Calculated properties

Within DFT-r2SCAN, the yttrium indium oxide YIn5O9 (Cm) is found to have a calculated band gap of 1.8 eV.
Ca2Co3Cd intermetallic (R-3m) (moments aligned in the same direction) was studied in DFT-HSE06, where its net magnetic moment equals 0.8 μB per atom.
Co17Al15 intermetallic (P4/mmm) was studied in DFT-r2SCAN, where its volume equals 11 Å³ per atom.
Within r2SCAN+rVV10, the Mössbauer signal from 119Sn nuclei in Sn2Zn2SbAs3 (C2) is found to have an isomer shift against CaSnO3 or SnO2 (Sn) of 1.85 mm/s, a quadrupole splitting (Sn) of 0.21 mm/s, a field gradient Vzz (Sn) of -2.50 ×10²¹ V/m² and a field gradient's asymmetry (Sn) of 0.29.
Within DFT-r2SCAN, Ni on the Pd site (Ni_Pd) in a sheet of iron palladium oxide FePd2O6 (1-in-8 replacement) (remark: doubtful: the cells may be in different spin or electronic states, so their differences needn't come from the stated change) is found to have a substitution energy of -2.5 eV.
MnPdAs (P-62m) was studied in DFT-PBEsol, where its electron phonon coupling lambda (carriers by spin, minority) equals 0.45 and its transport electron phonon coupling (carriers by spin, minority) equals 0.47.
Within PET-MAD-S 1.6 (machine-learned potential), Al4PN3 (P-43m) is found to have a shear modulus (Hill average) of 101.1 GPa, a Young's modulus (Hill average) of 253.0 GPa, a highest zone-centre vibration of the computed cell of 607.3 cm⁻¹, an energy of mixing from AlP and AlN in the F-43m structure of 282.8 meV/atom, a Poisson's ratio (Hill average) of 0.251 and a Vickers hardness (empirical estimate) of 15.27 GPa.
L12-ordered Ni3Co was studied in DFT-r2SCAN, where its formation energy equals 0.0 eV per atom.
Li4Sc3GaS8 (R-3m) was studied in DFT-r2SCAN, where its energy above hull equals 64 meV/atom, its cohesive energy equals 4.56 eV/atom and its density equals 2.88 g/cm³.
Within r2SCAN+U, V3Ni2AgCa2O12 (I41/acd) is found to have a calculated band gap of 2.3 eV.
Sr2Ir4Ga3Sn intermetallic (P-4m2) was studied in DFT-r2SCAN, where its width of hyperbolic range equals 0.00 eV and its mean interband ε2 from 800 to 2500 nm equals 29.
the potassium silver antimonide K3Ag3Sb2 (R-3m) was studied in PET-OMat-S (machine-learned potential), where its shear modulus (Hill average) equals 7.59 GPa, its Young's modulus (Hill average) equals 20.12 GPa, its elastic constant C11 equals 31.14 GPa, its elastic constant C12 equals 10.26 GPa, its elastic constant C13 equals 13.73 GPa and its elastic constant C33 equals 35.88 GPa.
Within DFT-r2SCAN, the calcium zinc arsenide Ca2ZnAs2 (Cmc21) is found to have an electrons per atom (filled shells, Zn 3d) of 10, a band centre from the valence band top (filled shells, Zn 3d) of -7.16 eV, an electrons per atom (filled shells, As 4s) of 1.8, a band centre from the valence band top (filled shells, As 4s) of -10.37 eV, an electrons per atom (filled shells, As 4p) of 4.9 and a band centre from the valence band top (filled shells, As 4p) of -1.98 eV.
Within DFT-HSE06, the rubidium cerium indium sulfide Rb4Ce3InS8 (R-3m) is found to have a calculated band gap of 1.6 eV.
Within DFT-r2SCAN, Ti5Al intermetallic (P-62m) is found to have an elastic constant (C11) of 208 GPa, an elastic constant (C12) of 76.2 GPa, an elastic constant (C13) of 73.5 GPa, an elastic constant (C33) of 219 GPa and an elastic constant (C44) of 67.6 GPa.
NbNi7Pt4 intermetallic (P-1) was studied in DFT-r2SCAN, where its nearest neighbours (Ni–Pt) equals 2.51 Å, its nearest neighbours (Ni–Ni) equals 2.54 Å and its nearest neighbours (Nb–Ni) equals 2.56 Å.
Nb2HfSi3Ge3 (C2) was studied in SevenNet-l3i5 (machine-learned potential), where its lowest optical phonon at the zone centre (negative if imaginary) equals 105.7 cm⁻¹.
the magnesium cadmium telluride MgCd2Te3 (Cmc21) (-2.25% uniaxial deformation along [001], cell otherwise fixed) was studied in r2SCAN+D3(BJ), where its energy relative to the unstrained cell equals 3.830 meV/atom and its uniaxial stress, positive in tension equals -1.607 GPa.
Within DFT-r2SCAN, lithium copper fluorosulfate (LiCu(SO4)F) (C2/c) is found to have a gap slope with pressure of -33.8 meV/GPa, a calculated gap slope with log volume of 1.80 eV, a calculated least direct gap slope with log volume of 1.87 eV, a log moment slope with log volume of 0.01 and a hydrostatic bulk modulus of 53.3 GPa.
CuNb2O6 (Pbcn) was studied in DFT-r2SCAN, where its specific heat at 300 K equals 0.494 J/(g K).
Cu3TaTeS3 (R3m) was studied in DFT-r2SCAN, where its volume equals 22 Å³ per atom.
zirconium orthogermanate (ZrGeO4) (I41/a) (T/K = 300) was studied in DFT-r2SCAN, where its lattice thermal conductivity equals 13 W/(m K), its isotopically pure lattice thermal conductivity equals 14 W/(m K), its lattice thermal conductivity in 100 nm grains equals 8.8 W/(m K), its lattice thermal diffusivity equals 4.7 mm²/s, its isochoric heat capacity equals 2.83 MJ/(m³ K) and its heat capacity weighted anharmonic linewidth percent of frequency equals 1.1.
Within r2SCAN+rVV10, the potassium barium bromide K2BaBr6 (P-1) is found to have a formation energy of -1.7 eV per atom.
The (110) face of copper molybdenum oxide Cu6MoO8 (Pm-3) was studied in DFT-r2SCAN, where its surface energy equals 0.9 J/m².
Within r2SCAN+U shifted to the HSE06 gap, Ba2YFeO5 (P21/c) is found to have a refractive index at long wavelengths of 1.93, an electronic permittivity of 3.73, a refractive index at 589 nm of 1.97, a birefringence at long wavelengths of 0.028, a birefringence at 589 nm of 0.032 and a Abbe number of 31.
the copper phosphide Cu3P11 (Cm) was studied in DFT-r2SCAN (remark: signs depend on the cell's orientation), where its piezoelectric stress coefficient (e11) equals -0.09 C/m², its piezoelectric stress coefficient (e12) equals 0.01 C/m², its piezoelectric stress coefficient (e13) equals -0.02 C/m², its piezoelectric stress coefficient (e15) equals -0.08 C/m², its piezoelectric stress coefficient (e24) equals -0.03 C/m² and its piezoelectric stress coefficient (e26) equals 0.09 C/m².
the strontium titanium oxide Sr2Ti6O13 (C2/m) was studied in r2SCAN+U, where its log moment slope with log volume equals 1.82 and its hydrostatic bulk modulus equals 126 GPa.
the strontium manganese platinum oxide SrMnPtO6 (P312) was studied in DFT-r2SCAN, where its elastic constant (C11) equals 221 GPa, its elastic constant (C12) equals 116 GPa, its elastic constant (C13) equals 63.2 GPa, its elastic constant (C33) equals 112 GPa, its elastic constant (C44) equals 40.5 GPa and its elastic constant (C15) equals -16.4 GPa.
Fe2Cs2P3O8F7 (Aea2) was studied in r2SCAN+U and HSE06 (remark: has imaginary modes), where its electronic permittivity equals 2.39, its refractive index equals 1.55, its birefringence equals 0.067, its reflectance below the gap equals 0.046, its electronic polarisability equals 26.4 Å³ per formula unit and its highest polar longitudinal frequency equals 1314 cm-1.
As on the S site (As_S) in Ga2S2Te (I41md) (1-in-12 replacement) was studied in optB88-vdW, where its calculated widest gap near the Fermi level equals 1.649 eV and its calculated gap between filled and empty levels equals 0.000 eV.
EuRuB4 (Pbam) was studied in DFT-r2SCAN, where its field gradient Vzz (Ru) equals 3.70 ×10²¹ V/m², its field gradient's asymmetry (Ru) equals 0.23, its quadrupole coupling size (Ru) equals 41.1 MHz and its highest NQR line (Ru) equals 12.2 MHz.
Within r2SCAN+rVV10, the potassium lithium neptunium bromide KLi2NpBr6 (R3) is found to have a formation energy of -1.8 eV per atom.